Calculated properties

orthorhombic Ca1 Cd1 O1 S1 (space group Pmm2) by MACE-MPA-0 (machine-learned potential) => unit cell volume 148.9 Å³, number of atoms in the cell 8